formula & space group & system & theory & work function [eV] \\
\hline
Ba2Sc2Bi2S & I4/mmm, tetragonal & (103) facet, ScS termination above Bi & r2SCAN+rVV10 & 3.16 \\
NbV2C & Cmcm & (021) surface & r2SCAN & 4.20 \\
Hf6RuGa2 & P-62m, hexagonal & (10-10) facet & r2SCAN & 4.13 \\
ZrTi2B4C & R-3m, rhombohedral & (01-15) facet & r2SCAN & 3.91 \\